First-principles data

Sc5Pt2Au3Sn3Bi2 [Imm2] / HSE06 / unit cell volume 677.1 Å³ / number of formula units Z 2 / volume per atom 22.57 Å³